Pt(110) on top of BiGaO<sub>3</sub>(001), fit 2 was studied in r2SCAN+rVV10 with HSE06 band edges (remark: this method failed a lab check: a barrier's change between two metals on one substrate), where its Schottky barrier Φ<sub>n</sub> equals 1.68 eV and its Schottky barrier Φ<sub>p</sub> equals 1.26 eV.